DFT results

According to r²SCAN, HfCoAs [Pnma] has a fraction of incident sunlight absorbed by an opaque specimen of 47 %, a visible transmittance T_vis at a film thickness of 10 nm of 23 %, a spectral width of the indefinite-permittivity range of 0.00 eV and an interband ε2 averaged over 800–2500 nm of 32.

According to r²SCAN, NaPb2RhO6 [R3] has a fraction of incident sunlight absorbed by an opaque specimen of 72 %, a visible transmittance T_vis at a film thickness of 10 nm of 57 %, a spectral width of the indefinite-permittivity range of 0.00 eV and an interband ε2 averaged over 800–2500 nm of 9.2.